Computed values

Crystal  Symmetry  Theory  Unit cell volume (12 atoms) [Å³]
Si3C2Ge  Pmn21  PET-MAD-S 1.6 (machine-learned potential)  155.7